DFT (r2SCAN) gives monoclinic Ti6NS2 (C2/m, #12) a formation energy of -1.25 eV per atom.

DFT (r2SCAN) gives Ho4Ir7Ge6 (Im-3m) a formation energy of -0.97 eV per atom.

DFT (r2SCAN) predicts that CdScAu2Si2 (P-6m2) has a formation energy of -0.45 eV per atom.

DFT (r2SCAN) gives tetragonal Ba2SrLa3Ca6 (I4mm, #107) a formation energy of 0.08 eV per atom.

PET-OMAD-S (machine-learned potential) gives rhombohedral SrPd2Au (R-3m, #166) a formation energy of -0.45 eV per atom.

DFT (r2SCAN) gives hexagonal YCuIn (P-62m, #189) a formation energy of -0.50 eV per atom.

DFT (r2SCAN) predicts that Ba2Mo2O4(OH)F7 (P1) has a formation energy of -2.91 eV per atom.

DFT (r2SCAN) gives orthorhombic NdGdS3 (Cmcm, #63) a formation energy of -2.36 eV per atom.